Within r2SCAN+SOC, cubic TaW₂Mo in Fm3̄m is found to have a cell volume (16 atoms) of 260.2 Å³ and a volume per atom of 16.26 Å³.
Within r2SCAN meta-GGA, orthorhombic La₅CoZn₂ in Pbam is found to have a cell volume (Z = 2) of 460.5 Å³.
Within B1WC, TiRuAl2 in F-43m is found to have a cell volume of 223.4 Å³, a number of formula units Z of 4 and a volume per atom of 13.96 Å³.
trigonal CaU₂O₆ in P3̄m1 was studied in r2SCAN meta-GGA, where its cell volume equals 117.7 Å³, its number of atoms in the cell equals 9 and its volume per atom equals 13.08 Å³.
orthorhombic YScPd₂ in Immm was studied in PET-OMAD-S (machine-learned potential), where its cell volume (Z = 2) equals 153.1 Å³.
Within r2SCAN meta-GGA, tetragonal BaCa₂Au₂ in I4/mmm is found to have a cell volume (10 atoms) of 311.7 Å³.
Within PET-MAD-S 1.6 (machine-learned potential), defect chalcopyrite HgAl₂Se₄ in I4̄ is found to have a cell volume of 365.6 Å³ and a number of formula units Z of 2.
orthorhombic AuGe₄ in Ccce was studied in HSE06 hybrid DFT, where its cell volume equals 379.0 Å³ and its number of formula units Z equals 4.
orthorhombic In₃Al₂AsSb₄ in Imm2 was studied in r2SCAN meta-GGA, where its cell volume equals 627.6 Å³ and its number of formula units Z equals 2.
trigonal V₅S₆ in P3̄1c was studied in r2SCAN meta-GGA, where its cell volume (22 atoms) equals 314.7 Å³.
trigonal In₆N₃PAs₂ in P31m was studied in PET-OMAD-S (machine-learned potential), where its cell volume equals 251.5 Å³ and its number of formula units Z equals 1.
monoclinic Zn₃Co₂MnO₆ in Pm was studied in r2SCAN+U, where its cell volume (Z = 1) equals 144.8 Å³ and its volume per atom equals 12.07 Å³.
Y4MnN5 in Pmmm was studied in r2SCAN meta-GGA, where its cell volume equals 272.8 Å³ and its number of atoms in the cell equals 20.
Within r2SCAN+U, triclinic Ni₂F₅ in P1̄ is found to have a cell volume (Z = 2) of 190.7 Å³.
Within r2SCAN meta-GGA, hexagonal ZnSe in P6₃/mmc is found to have a cell volume (Z = 2) of 92.50 Å³.
Within GGA-PBEsol, cubic NaAg₃HfO₄ in P4̄3m is found to have a cell volume (9 atoms) of 173.8 Å³.
Within PET-OMAD-S (machine-learned potential), orthorhombic Ba₂Au₃Ga in Pmm2 is found to have a cell volume (6 atoms) of 163.6 Å³.
Mg4TaO5 in I4/m was studied in r2SCAN meta-GGA, where its cell volume (20 atoms) equals 196.8 Å³.
tetragonal CaMgTe₂Mo₂O₁₂ in P4̄ was studied in r2SCAN+rVV10, where its cell volume (18 atoms) equals 242.7 Å³.
Within r2SCAN+rVV10, K2MgBr2Cl2 in I4/mmm is found to have a cell volume of 394.5 Å³, a number of formula units Z of 2 and a volume per atom of 28.18 Å³.
Within PET-MAD (a learned potential that was trained on r2SCAN), at its own relaxed structure and not DFT's, WOF4 in P-1 is found to have a cell volume of 352.8 Å³ and a number of formula units Z of 4.
tetragonal SnSi₇ in I4̄2m was studied in GFN1-xTB (tight binding), where its cell volume equals 366.6 Å³ and its number of formula units Z equals 2.
monoclinic Ag₂HgSiTe₃Se in Cm was studied in r2SCAN+rVV10, where its cell volume (16 atoms) equals 468.6 Å³.
orthorhombic MoW in Cmm2 was studied in MACE-MPA-0 (machine-learned potential), where its cell volume equals 190.3 Å³ and its number of atoms in the cell equals 12.
Au2In3Bi2 in Fmm2 was studied in GGA-PBEsol, where its cell volume (28 atoms) equals 670.4 Å³.
Within PET-OMat-S (machine-learned potential), rhombohedral In₂As₂AlP₅ in R3m is found to have a cell volume (hexagonal axes, Z = 3) of 713.7 Å³.
Within r2SCAN meta-GGA, hexagonal MgO in P6₃mc is found to have a cell volume of 94.91 Å³ and a number of atoms in the cell of 8.
tetragonal TiMoCu in P4/nmm was studied in GGA-PBEsol, where its cell volume (Z = 2) equals 85.11 Å³.
triclinic HfSn₂S₂Te₃Se in P1 was studied in rVV10, where its cell volume equals 264.0 Å³ and its number of formula units Z equals 1.
Within HSE06 hybrid DFT, orthorhombic Fe₂O₃ in I2₁2₁2₁ is found to have a cell volume of 871.2 Å³ and a number of atoms in the cell of 80.
monoclinic In₂GaAlSb₄ in Cm was studied in DFT-LDA, where its cell volume equals 492.1 Å³, its number of formula units Z equals 2 and its volume per atom equals 30.76 Å³.
Within r2SCAN meta-GGA, RhPSe in P213 is found to have a cell volume (12 atoms) of 197.8 Å³ and a volume per atom of 16.48 Å³.